Pb2YSbO6 [C2/m] | r2SCAN shifted to the HSE06 gap with spin–orbit coupling | refractive index at 589 nm (at 46° from c) 2.38 | refractive index at 589 nm (along b) 2.39 | refractive index at 589 nm (at 11° from a) 2.40
TaHSeS [R3m] | r2SCAN+rVV10 shifted to the HSE06 gap | refractive index at 589 nm (across c) 3.49 | refractive index at 589 nm (along c) 3.07
trigonal TlHoGeCl$_6$ [P312] | r2SCAN+rVV10 shifted to the HSE06 gap | refractive index at 589 nm (across c) 1.99 | refractive index at 589 nm (along c) 1.95
monoclinic K$_3$Tm(PO$_4$)$_2$ [P2$_1$/m] | r2SCAN shifted to the HSE06 gap | refractive index at 589 nm (at 20° from a) 1.64 | refractive index at 589 nm (along b) 1.65 | refractive index at 589 nm (at 20° from c) 1.66